First-principles data

We ran optB86b-vdW on Hf<sub>3</sub>HSe<sub>2</sub> (space group #44) and found that its V/N is 17.4 Å³/atom.

We ran DFT (r2SCAN) on Sr2CN2H2 (space group P-3m1) and found that its V/N is 17.0 Å³/atom.